{"compound": "tetragonal TiSiC2", "space_group": "P-4m2", "method": "DFT (LDA)", "unit cell volume (Z = 1) [Å³]": 45.58, "volume per atom [Å³]": 11.40}
{"compound": "trigonal Ca2SnTe3", "space_group": "P-3m1", "method": "MACE-MPA-0 (machine-learned potential)", "cell volume [Å³]": 198.8, "number of formula units Z": 1}
{"compound": "orthorhombic CsBi2ClF6", "space_group": "Pnnm", "method": "r2SCAN+rVV10", "volume of the conventional unit cell (20 atoms) [Å³]": 370.8}
{"compound": "tetragonal Ag3CrO4Br", "space_group": "P4/nmm", "method": "PBEsol+U", "conventional cell volume (18 atoms) [Å³]": 290.7}
{"compound": "C", "space_group": "Fd-3m", "method": "DFT (PBE)", "unit cell volume (8 atoms) [Å³]": 46.44}
{"compound": "monoclinic Ni6AgCu", "space_group": "C2/m", "method": "DFT (PBEsol)", "conventional cell volume [Å³]": 180.2, "number of formula units Z": 2, "volume per atom [Å³]": 11.26}
{"compound": "diamond-cubic germanium", "space_group": "Fd-3m", "method": "MS-PBEl", "cell volume [Å³]": 184.6, "number of atoms in the cell": 8}
{"compound": "Nb3BeC", "space_group": "Cmcm", "method": "DFT (r2SCAN)", "volume of the unit cell (Z = 4) [Å³]": 275.6}
{"compound": "trigonal TaSn3Se8", "space_group": "P-3m1", "method": "r2SCAN+D3(BJ)", "unit cell volume [Å³]": 302.8, "number of formula units Z": 1}
{"compound": "tetragonal YNO4", "space_group": "I41/amd", "method": "DFT (r2SCAN)", "conventional cell volume (24 atoms) [Å³]": 258.5}
{"compound": "trigonal Sn2WMoS8", "space_group": "P3m1", "method": "r2SCAN+rVV10", "volume of the unit cell (12 atoms) [Å³]": 242.9}
{"compound": "YMg2", "space_group": "Pnma", "method": "DFT (r2SCAN)", "conventional cell volume (12 atoms) [Å³]": 309.8}